Calculated properties

In(101) on MgWO4(010) by r²SCAN+rVV10 (remark: this method failed a lab check: a work of adhesion's change between two substrates) -> interface separation energy 0.40 J/m^2, work of adhesion (capped at twice the metal surface energy) 0.40 J/m^2, angle of contact 103 °
CuBS2(103) covered by SrMg2Bi2(10-11) by r²SCAN+rVV10 -> work of separation per unit area 0.970 J/m^2, shortest nearest-neighbour distance across the interface 2.49 Å, dipole potential step across the interface -0.824 eV
cubic TaN(100) covered by Ag(100), coincidence cell 2 by r²SCAN+rVV10 -> work of separation per unit area 1.72 J/m^2, shortest nearest-neighbour distance across the interface 2.45 Å, V_CPD 1.24 eV
AlSb(111)B covered by BaF2(111), coincidence cell 2 by r²SCAN+rVV10 -> work of separation per unit area 0.679 J/m^2, shortest nearest-neighbour distance across the interface 1.74 Å, dipole potential step across the interface -0.988 eV